| Compound | Symmetry | Method | in-plane hole effective mass m*h,∥ [m₀] | Valence-band density-of-states effective mass [m₀] | Effective density of states in the valence band at 300 K [cm^-3] | Valence-band separation Ev1 − Ev2 within the VBM spin channel [eV] | Absolute energy difference between the majority- and minority-spin VBMs [eV] |
|---|---|---|---|---|---|---|---|
| monoclinic CmSbBr6 | C2 | r2SCAN+rVV10 | 2.1 | 2.6 | 1e+20 | 0.58 | 0.06 |
| monoclinic BiCrI6 | C2 | r2SCAN+U+rVV10 | 1.6 | 2.5 | 9.7e+19 | 0.06 | 0.08 |